{"compound": "C₅H₁₀N₂O₂", "space_group": "P2₁/c, No. 14", "method": "r2SCAN+rVV10 shifted to the HSE06 gap", "refractive index in the long-wavelength limit": 1.58, "electronic contribution to the dielectric constant": 2.50, "refractive index at a wavelength of 589 nm": 1.60, "birefringence Δn at long wavelengths": 0.156, "optical birefringence at 589 nm": 0.168, "Abbe number (νd)": 53}